Simulation summary

| Formula | Symmetry | Method | Result |
|---|---|---|---|
| Li2HgPb | P63/mmc | PET-OMat-S (machine-learned potential) | cell volume V 197.4 Å³; number of formula units Z 2 |
| Pb3Cd2S3Te2 | R3m | GGA-PBEsol | cell volume V (hexagonal axes) 781.6 Å³; number of atoms in the cell 30 |
| Ba3Sr3O2S4 | Cm | SevenNet-0 (machine-learned potential) | cell volume V 648.7 Å³; number of formula units Z 2 |
| Pd3Pt2Au | P4/mmm | r2SCAN meta-GGA | cell volume V (Z = 1) 92.64 Å³ |